Calculated properties

Within r2SCAN+U, Tl₃CoCl₆ in P2₁/c is found to have a ρ_calc of 5.40 g/cc, an energy above the lowest-energy combination of other phases of 54 meV per atom and a total density of states (TDOS) at E_F of 0.20 per eV per atom.
Within r2SCAN+rVV10, EuMgPBr in R3̄m is found to have a ρ_calc of 4.46 g/cc, an energy above the lowest-energy combination of other phases of 30 meV per atom and a cohesive energy of 3.88 eV/atom.